Simulation summary

| crystal | symmetry | functional | result |
|---|---|---|---|
| SmPt₃B | #99 | r²SCAN | interband ε_2 at 0.5 eV 12; interband ε_2 at 0.75 eV 23; interband ε_2 at 1 eV 33; interband ε_2 at 1.25 eV 34; interband ε_2 at 1.5 eV 35; interband ε_2 at 2 eV 36 |
| YSc₅Ni₆ | #65 | r²SCAN | interband ε_2 at 3 eV 12; interband ε_2 at 5 eV 10 |
| Sc3Ru2PdIn3 | P-62m | r²SCAN | interband ε_2 at 0.5 eV 91; interband ε_2 at 0.75 eV 63; interband ε_2 at 1 eV 36; interband ε_2 at 1.25 eV 23; interband ε_2 at 1.5 eV 15; interband ε_2 at 2 eV 17 |
| NbSnSb | #69 | r²SCAN | interband ε_2 at 0.5 eV 30; interband ε_2 at 0.75 eV 37; interband ε_2 at 1 eV 23; interband ε_2 at 1.25 eV 22; interband ε_2 at 1.5 eV 21; interband ε_2 at 2 eV 23 |